DFT results

sodalite-type Li4Be3(PO4)3Cl was studied in r2SCAN (remark: signs depend on the cell's orientation), where its piezo constant e14 equals 0.10 C/m2.
CaGeTe2 (Pm) was studied in r²SCAN+rVV10 and r²SCAN (remark: signs depend on the cell's orientation), where its piezo constant e11 equals -0.55 C/m2, its piezo constant e12 equals 0.20 C/m2, its piezo constant e13 equals -0.24 C/m2, its piezo constant e15 equals 0.00 C/m2, its piezo constant e24 equals 0.37 C/m2 and its piezo constant e26 equals -1.35 C/m2.
MgCoFe4O8 (R3m) was studied in r²SCAN+U and HSE06 (remark: signs depend on the cell's orientation), where its piezo constant e15 equals 0.06 C/m2, its piezo constant e22 equals -0.15 C/m2, its piezo constant e31 equals 0.00 C/m2 and its piezo constant e33 equals -0.20 C/m2.